First-principles data

When Zr₂RuRh (No. 225) is calculated with MS-PBEl, the volume of the conventional unit cell is 279.3 Å³ and the number of formula units Z is 4.

We ran r2SCAN+rVV10 on Bi₂SnS₄ (No. 62) and found that its unit cell volume is 693.0 Å³ and its number of formula units Z is 4.